DFT results

hafnium oxide (space group Pca2₁, orthorhombic), vacancy–vacancy defect pair (v_{Hf}–v_{O}) by r2SCAN meta-GGA => metastable transition level above valence band (-1/-2) 0.68 eV
zircon-type hafnium silicate, Si–vacancy defect pair (Si_{Hf}–v_{Hf}) by HSE06 hybrid DFT => metastable transition level above valence band (-2/-3) 1.94 eV, metastable transition level below conduction band (-2/-3) 5.30 eV